Computed values

compound  symmetry  theory  remark  result
Hf4CN  #119  DFT (PBEsol)  -  volume of the unit cell (12 atoms) 187.9 Å³
BaPbO3  R-3  SevenNet-0 (machine-learned potential)  -  volume of the unit cell (hexagonal axes) 546.7 Å³; number of formula units Z 6
SrGa2P2  #166  DFT (PBEsol)  doubtful: it relaxed to a cell whose proportions differ from the given one's by over 8%  conventional cell volume (hexagonal axes, 15 atoms) 328.7 Å³
TaW  Cmmm  rev-vdW-DF2  -  volume of the conventional unit cell (4 atoms) 67.10 Å³
HfWRu2  Pmmm  SevenNet-l3i5 (machine-learned potential)  -  volume of the unit cell (4 atoms) 65.39 Å³; volume per atom 16.35 Å³
CdBeSe2  #122  r²SCAN+rVV10  -  unit cell volume (Z = 4) 350.4 Å³
BaNi2Si  #166  DFT (PBEsol)  -  unit cell volume (hexagonal axes, 12 atoms) 229.4 Å³
ZrFe2SiC  Cmcm  r2SCAN meta-GGA  -  cell volume V (Z = 4) 250.6 Å³
Ti4InP3  #194  MACE-MPA-0 (machine-learned potential)  -  cell volume V 263.2 Å³; number of atoms in the cell 16
CSiO4  #82  PBE+U  -  unit cell volume (Z = 2) 125.0 Å³
Zn2PBr  #156  PBE+D3(BJ)  -  unit-cell volume 93.90 Å³; number of atoms in the cell 4
Li5NbO5  #12  vdW-DF2  -  volume of the conventional unit cell (Z = 2) 224.9 Å³; volume per atom 10.22 Å³